CsLiSnS2 (C2/m) was studied in r2SCAN+rVV10, where its volume equals 27.9 Å³/atom.
a-Ge48As20S20Se12 was studied in r2SCAN+rVV10 (remark: a learned potential made the glass), where its density equals 4.456 g/cm³, its Young's modulus equals 40.230 GPa, its mean coordination equals 3.157, its mean bond length equals 2.430 Å and its formation energy equals -0.044 eV/atom.
Within r2SCAN+U, the lanthanum nickel manganese oxide La2NiMnO6 (P21/c, monoclinic) is found to have a rms displacement at 298 K (Mn, a) of 0.054 Å, a rms displacement at 298 K (Mn, b) of 0.054 Å, a rms displacement at 298 K (Mn, c) of 0.055 Å, a rms displacement at 298 K (O, a) of 0.081 Å, a rms displacement at 298 K (O, b) of 0.086 Å and a rms displacement at 298 K (O, c) of 0.082 Å.
Within DFT-r2SCAN, vanadium-site Mn in niobium vanadium phosphide NbVP (P31m, trigonal) (1 of 9 replaced) is found to have a substitution energy of 0.72 eV.